ScGa2MoO6 (space group C2/c) by r2SCAN+U -> entropy of lattice vibrations at 50 K 8 J/(mol K), entropy of lattice vibrations at 100 K 36 J/(mol K), entropy of lattice vibrations at 200 K 109 J/(mol K), entropy of lattice vibrations at 298 K 174 J/(mol K), entropy of lattice vibrations at 600 K 322 J/(mol K), entropy of lattice vibrations at 1000 K 443 J/(mol K)
Sr2GeSe2S2 (space group Ama2) by r2SCAN+rVV10 -> entropy of lattice vibrations at 50 K 35.0 J/(mol K), entropy of lattice vibrations at 100 K 95.9 J/(mol K), entropy of lattice vibrations at 200 K 189.0 J/(mol K), entropy of lattice vibrations at 298 K 252.0 J/(mol K), entropy of lattice vibrations at 600 K 369.6 J/(mol K), entropy of lattice vibrations at 1000 K 457.8 J/(mol K)
Ag2GeHgS3Se (space group Cm) by DFT-r2SCAN -> entropy of lattice vibrations at 50 K 76.8 J/(mol K), entropy of lattice vibrations at 100 K 149.6 J/(mol K), entropy of lattice vibrations at 200 K 256.0 J/(mol K), entropy of lattice vibrations at 298 K 328.0 J/(mol K), entropy of lattice vibrations at 600 K 462.4 J/(mol K), entropy of lattice vibrations at 1000 K 563.2 J/(mol K)
AlNbO4 (space group C2/m) by DFT-r2SCAN -> entropy of lattice vibrations at 50 K 3.0 J/(mol K), entropy of lattice vibrations at 100 K 16.2 J/(mol K), entropy of lattice vibrations at 200 K 54.0 J/(mol K), entropy of lattice vibrations at 298 K 90.6 J/(mol K), entropy of lattice vibrations at 600 K 175.8 J/(mol K), entropy of lattice vibrations at 1000 K 247.2 J/(mol K)
La4N5Y (space group I4) by DFT-r2SCAN -> entropy of lattice vibrations at 50 K 26 J/(mol K), entropy of lattice vibrations at 100 K 89 J/(mol K), entropy of lattice vibrations at 200 K 202 J/(mol K), entropy of lattice vibrations at 298 K 286 J/(mol K), entropy of lattice vibrations at 600 K 450 J/(mol K), entropy of lattice vibrations at 1000 K 575 J/(mol K)
GaLaO6Te (space group P-31c) by DFT-r2SCAN -> entropy of lattice vibrations at 50 K 13.5 J/(mol K), entropy of lattice vibrations at 100 K 45.9 J/(mol K), entropy of lattice vibrations at 200 K 114.3 J/(mol K), entropy of lattice vibrations at 298 K 174.6 J/(mol K), entropy of lattice vibrations at 600 K 306.9 J/(mol K), entropy of lattice vibrations at 1000 K 415.8 J/(mol K)
Sc3BO6 (space group Cmc21) by DFT-r2SCAN -> entropy of lattice vibrations at 50 K 3 J/(mol K), entropy of lattice vibrations at 100 K 22 J/(mol K), entropy of lattice vibrations at 200 K 80 J/(mol K), entropy of lattice vibrations at 298 K 138 J/(mol K), entropy of lattice vibrations at 600 K 278 J/(mol K), entropy of lattice vibrations at 1000 K 396 J/(mol K)
Cu3S3Y (space group R-3) by DFT-r2SCAN -> entropy of lattice vibrations at 50 K 28.0 J/(mol K), entropy of lattice vibrations at 100 K 84.0 J/(mol K), entropy of lattice vibrations at 200 K 174.3 J/(mol K), entropy of lattice vibrations at 298 K 237.3 J/(mol K), entropy of lattice vibrations at 600 K 354.2 J/(mol K), entropy of lattice vibrations at 1000 K 442.4 J/(mol K)
spinel AgIn5S8 by DFT-r2SCAN -> entropy of lattice vibrations at 50 K 63 J/(mol K), entropy of lattice vibrations at 100 K 165 J/(mol K), entropy of lattice vibrations at 200 K 340 J/(mol K), entropy of lattice vibrations at 298 K 465 J/(mol K), entropy of lattice vibrations at 600 K 697 J/(mol K), entropy of lattice vibrations at 1000 K 874 J/(mol K)
AgZr2 (space group I4/mmm) by DFT-r2SCAN -> entropy of lattice vibrations at 50 K 15.9 J/(mol K), entropy of lattice vibrations at 100 K 46.2 J/(mol K), entropy of lattice vibrations at 200 K 90.0 J/(mol K), entropy of lattice vibrations at 298 K 118.2 J/(mol K), entropy of lattice vibrations at 600 K 169.5 J/(mol K), entropy of lattice vibrations at 1000 K 207.6 J/(mol K)
CsLuS2 (space group P63/mmc) by r2SCAN+rVV10 -> entropy of lattice vibrations at 50 K 21.6 J/(mol K), entropy of lattice vibrations at 100 K 56.8 J/(mol K), entropy of lattice vibrations at 200 K 110.8 J/(mol K), entropy of lattice vibrations at 298 K 147.2 J/(mol K), entropy of lattice vibrations at 600 K 214.8 J/(mol K), entropy of lattice vibrations at 1000 K 265.2 J/(mol K)
Al4BaO12Sb2 (space group I4/m) by DFT-r2SCAN -> entropy of lattice vibrations at 50 K 15 J/(mol K), entropy of lattice vibrations at 100 K 55 J/(mol K), entropy of lattice vibrations at 200 K 163 J/(mol K), entropy of lattice vibrations at 298 K 276 J/(mol K), entropy of lattice vibrations at 600 K 543 J/(mol K), entropy of lattice vibrations at 1000 K 770 J/(mol K)